Formula, Symmetry, Theory, Bulk modulus [GPa]
tetragonal SrRh2SnAs, P4/nmm, r2SCAN meta-GGA, 112